First-principles data

r2SCAN+SOC gives electrons as charge carriers in AlGaCu2Se4 (space group I-4) a highest power factor normalised by the relaxation time at 300 K with a Seebeck coefficient of magnitude no less than 100 microvolts per K of 1.4 ×10¹⁰ W/(m K² s), a highest power factor normalised by the relaxation time at 600 K with a Seebeck coefficient of magnitude no less than 100 microvolts per K of 3.8 ×10¹⁰ W/(m K² s) and a highest power factor normalised by the relaxation time at 900 K with a Seebeck coefficient of magnitude no less than 100 microvolts per K of 10 ×10¹⁰ W/(m K² s).
HSE06 predicts that Zn on the Se site (Zn_Se) in ZnMgSe2 (space group Pmc2_1) (Wyck. 2b, frac. coords. 0.5 0.34 0.87) (remark: further charges may be stable) has a trap level E_t − E_v (2+/+) of 1.61 eV, a trap depth E_c − E_t (2+/+) of 1.39 eV, a trap level E_t − E_v (+/0) of 2.03 eV, a donor ionization energy (+/0) of 0.97 eV, an acceptor ionization energy (0/-) of 2.86 eV and a trap depth E_c − E_t (0/-) of 0.14 eV.
r2SCAN+rVV10 gives CrIn2Se4 (space group Imma) a shear modulus of elasticity of 16.0 GPa, an E of 44.1 GPa, a transverse contraction ratio of 0.38, a crystallographic density D_x of 5.68 g/cc, a bulk modulus of 61.7 GPa and a universal anisotropy factor A_U of 2.5.
r2SCAN gives YF3 (space group P6_3/mmc) an in-plane (ab) hole effective mass of 2.5 m0 and a hole effective mass along [001] of 3.3 m0.
r2SCAN predicts that GaIn2Rh2 (space group P4/mbm) has a n(Ga 4s) per atom summed over filled states of 1.1, an occupied Ga 4s band centre relative to E_F of -7.13 eV, a n(Ga 4p) per atom summed over filled states of 1.9 and an occupied Ga 4p band centre relative to E_F of -4.23 eV.
r2SCAN+rVV10 gives Hg3RbCl7 (space group C2/m) a V_zz(Rb) of -6.19 ×10²¹ V/m², an EFG asymmetry parameter η at the Rb site of 0.06, a magnitude of e²qQ/h at the Rb site of 20.0 MHz and a maximum rubidium nuclear quadrupole resonance (NQR) frequency of 9.99 MHz.
r2SCAN with HSE06 band edges gives a vacant Tl site (Va_Tl) in Mo4Nd2TlLiO16 (space group C2/c) (at the chemical potential limit most favorable to the defect) (remark: further charges may be stable) a formation energy for E_F in the middle of the band gap of 0.68 eV.
r2SCAN gives Zr2V3Ir (space group P63/mmc) a theoretical bandgap energy of 0.0 eV.
r2SCAN predicts that InPd5P (space group P4/mmm) has a shear modulus of elasticity of 59.8 GPa, an E of 161 GPa, a transverse contraction ratio of 0.34, a crystallographic density D_x of 10.4 g/cc, a bulk modulus of 171 GPa and a universal anisotropy factor A_U of 0.79.
r2SCAN gives the (010) surface of Th5Rh2 (space group C2/c) a surface energy per unit area of 1.2 J/m².
r2SCAN predicts that double perovskite TaAlSr2O6 has a mean linear expansion coefficient α at 1000 K of 9.4 ppm/°C and a mean linear expansion coefficient α at 1300 K of 9.5 ppm/°C.
r2SCAN+SOC gives ZnCaCl4 (space group I4_1/a) a r2SCAN band gap with spin-orbit coupling of 5.13 eV.
r2SCAN predicts that the (010) surface of Pt2MoSi3 (space group Pmc2_1) has a WF of 3.7 eV.
r2SCAN gives Co2CsS2 (space group I4/mmm) a magnitude of e²qQ/h at the Co site of 9.13 MHz, a maximum cobalt nuclear quadrupole resonance (NQR) frequency of 1.96 MHz, a V_zz(S) of -1.59 ×10²¹ V/m², an EFG asymmetry parameter η at the S site of 0.00, a magnitude of e²qQ/h at the S site of 2.68 MHz and a maximum sulfur nuclear quadrupole resonance (NQR) frequency of 1.34 MHz.
r2SCAN predicts that MnLa2Ge3 (space group Fmmm) has a mean Bader charge on lanthanum atoms of 1.45 e, a mean Bader charge on manganese atoms of 0.07 e and a mean Bader charge on germanium atoms of -0.99 e.
r2SCAN predicts that Cu5Al (space group Cmmm) has a heat of formation of -0.1 eV/atom.